First-principles data

At the WC level, WC-type RuB shows a DOS near E_F (about ±0.2 eV) of 0.279 states/eV per atom and an avg. Fermi velocity v_F of 6.552 10⁵ m/s.
According to DFT-LDA, ZrTaSi(001) (space group I4/mmm, no. 139) (slab thickness = 21.9 Å) has a DOS near E_F (about ±0.2 eV) of 0.652 states/eV per atom.
At the LAK level, Ba2TaTiO6 (space group P4/mmm, no. 123) shows a DOS near E_F (about ±0.2 eV) of 0.243 states/eV per atom.
According to HSE, Hf2NiC(001) (space group Cmcm, no. 63) (slab thickness = 10.1 Å) has a DOS near E_F (about ±0.2 eV) of 0.299 states/eV per atom.
According to r2SCAN+SOC, Ni3Sn (space group I4/mmm, no. 139) has a DOS near E_F (about ±0.2 eV) of 0.605 states/eV per atom.
According to GGA-PBEsol, Mo2CoNi(100) (space group I4/mmm, no. 139) (slab thickness = 3.7 Å) (remark: doubtful) has a DOS near E_F (about ±0.2 eV) of 1.077 states/eV per atom.
According to HSE, HfMn2As2 (space group I4/mmm, no. 139) ((110) plane strained biaxially by -1%) has a DOS near E_F (about ±0.2 eV) of 0.430 states/eV per atom, a ΔE vs. the undeformed cell of 2.684 meV per atom and a mean in-plane stress (negative in compression) of -2.985 GPa.
At the LDA (VWN) level, MgCo2B2 (space group I4/mmm, no. 139) shows a DOS near E_F (about ±0.2 eV) of 0.286 states/eV per atom.
At the r2SCAN+rVV10 level, Hf3RhFe2Al3 (space group P-62m, no. 189) shows a DOS near E_F (about ±0.2 eV) of 0.731 states/eV per atom.
According to optB88-vdW, La2Fe2Al2C (space group C2/m) (-0.8% biaxial strain in the (001) plane) has a DOS near E_F (about ±0.2 eV) of 0.682 states/eV per atom.
According to r2SCAN+SOC, Ca2Pd3Ag (space group R-3m, no. 166) has a DOS near E_F (about ±0.2 eV) of 0.383 states/eV per atom.
At the r2SCAN+SOC level, PtPd3Ag2(001) (space group P21/m, no. 11) (slab thickness = 8.4 Å) shows a DOS near E_F (about ±0.2 eV) of 1.014 states/eV per atom.
At the TM level, TaWMo4 (space group Cmmm, no. 65) ((010) plane strained biaxially by -3%) shows a DOS near E_F (about ±0.2 eV) of 0.463 states/eV per atom, a ΔE vs. the undeformed cell of 51.15 meV per atom and a mean in-plane stress (negative in compression) of -17.33 GPa.
According to BEEF-vdW, ScAgCuMg (space group F-43m, no. 216) has a DOS near E_F (about ±0.2 eV) of 0.770 states/eV per atom and an avg. Fermi velocity v_F of 4.620 10⁵ m/s.
At the r²SCAN level, Zr2Co2Ag (space group P4/mbm, no. 127) shows a DOS near E_F (about ±0.2 eV) of 0.769 states/eV per atom, a VRH shear modulus G of 58.23 GPa, an aggregate Young's modulus Y (VRH) of 154.2 GPa, a c11 of 210.4 GPa, a c12 of 111.0 GPa and a c13 of 114.7 GPa.